| Formula | Symmetry | System | Functional | Remark | Result | measured |
|---|---|---|---|---|---|---|
| La3Au3Sb4 | I-43d | electrons | r²SCAN with spin–orbit coupling | The undoped crystal's own electrons and holes change the coefficient by 10 μV/K or more up to 10¹⁸ per cm³ at 600 K and up to 10¹⁹ at 900 K, and the second set's often at heavier doping and lower temperature too. Those values hang on the gap, and on giving electrons and holes the same relaxation time. r2SCAN usually makes a gap too narrow. HSE06 gives these bands a gap of 0.77 eV | thermopower at 300 K for a doping level of 1e+18 cm⁻³ -433 μV/K; thermopower at 300 K for a doping level of 1e+19 cm⁻³ -246 μV/K; thermopower at 300 K for a doping level of 1e+20 cm⁻³ -122 μV/K; thermopower at 300 K for a doping level of 1e+21 cm⁻³ -40 μV/K | - |
| Pb3O4 | P42/mbc | Ge substituting for Pb (3-fold site), 1 in 12 | PBEsol | - | theoretical maximum gap around the Fermi energy 0.690 eV; theoretical energy gap between occupied and unoccupied states 0.690 eV | undoped Pb3O4 (P42/mbc): band gap = 2.1 eV (diffuse reflectance spectroscopy) |
| AgGeF6 | #2 | - | r2SCAN | - | C44 27.7 GPa; C55 31.1 GPa; C66 18.9 GPa; C14 14.2 GPa; C15 -7.4 GPa; C16 2.3 GPa | - |
| Pt7VO16 | C2/m | - | r²SCAN+U | - | volume per atom 10.6 Å³ per atom | - |
| IrAl2In2Ba5O13Cl | #194 | (0001) facet, terminated by half a plane of BaOCl, with Al beneath | r2SCAN | - | mean in-plane tensile surface stress 0.6 N/m | - |
| ZrAg2SrF8 | #47 | - | r2SCAN | - | Vzz(Zr) 9.98 ×10²¹ V/m²; Zr quadrupolar asymmetry parameter ηQ 0.95; magnitude of the Zr quadrupole coupling constant 42.5 MHz; highest NQR transition frequency for Zr 11.3 MHz | - |
| As2Se3 (arsenic selenide) | #12 | - | HSE06 | - | theoretical smallest direct band-gap energy Eg,dir 1.14 eV | As2Se3 (phase not stated): smallest direct gap = 2.0 eV (single crystal, 300 K, optical absorption) |
| Zn2YLaAs2O2 | #99 | at T = 300 K | r2SCAN | - | cutoff frequency for 50% of the phonon heat transport in 100 nm grains 76 cm^-1; cutoff frequency for 90% of the phonon heat transport in 100 nm grains 379 cm^-1 | - |
| AuMn | #221 | - | LDA | - | theoretical E_gap 0.00 eV | AuMn (phase not stated): band gap = 0 eV (metallic, no gap) |
| Cr4GaCuTe8 | #216 | - | r²SCAN+rVV10 | - | μ0M 0.38 T; spin polarization P at the Fermi energy 32 % | - |
| CuAg2SbS4 | #82 | - | HSE06 with spin-orbit coupling | - | theoretical E_gap 0.87 eV | - |
| CaIrO3-type magnesium metagermanate | - | +2.25% axial strain in the [010] direction | r2SCAN | - | lowest optical phonon frequency at Γ (imaginary shown as negative) 114.0 cm^-1; ⟨ε∞⟩ 3.659; polarization-averaged long-wavelength refractive index 1.913 | unstrained MgGeO3 (phase not stated): refractive index = 1.741 (at 589 nm, least principal value) |
| MgSb2O6 (magnesium antimonate) | #136 | - | r2SCAN | - | density 5.99 g/cm^3; formation energy ΔEcp relative to the most competing phases -139 meV atom⁻¹; atomisation energy per atom 4.60 eV/atom | density = 5.7 g/cm³ (bystromite, natural mineral) |
| Sc2SrF8 | #12 | fluorine vacancy, lattice site 4i, frac. coords [0.39, 0, 0.22] | r²SCAN with HSE06 band edges | - | number of unpaired electrons (q = +1) 0.00; number of unpaired electrons (q = 0) 1 | - |
| PtRuCoNb | #47 | (001) facet, NbRu-terminated, with CoPt beneath | r2SCAN | - | E_vac − EF 4.86 eV | - |
| GaIr6Sc5 | #71 | - | r2SCAN | - | density of states at the Fermi level with spin-orbit coupling 0.08 per eV per atom | - |